DFT results

SevenNet-l3i5 (machine-learned potential) gives monoclinic ordered Sn0.375Ge0.4375Si0.1875 (Pm, #6) a conventional cell volume of 435.1 Å³ and a number of atoms in the cell of 16.
BEEF-vdW predicts that hexagonal HfB2 has a conventional cell volume (Z = 1) of 29.80 Å³.